trigonal BiSb₂Te₃ (P3̄m1, No. 164) | DFT-HSE06 | cell volume (Z = 2) 407.6 Å³
tetragonal Ti₂MoAl (P4/mmm, No. 123) | PET-OMAD-S (machine-learned potential) | cell volume 62.67 Å³ | number of atoms in the cell 4 | volume per atom 15.67 Å³
Cu4InGa3O8 (P-3m1) | DFT-PBEsol | cell volume (16 atoms) 185.7 Å³
tetragonal InGa₂Sb₃ (I4̄m2, No. 119) | DFT-PBEsol | cell volume (Z = 2) 366.0 Å³ | volume per atom 30.50 Å³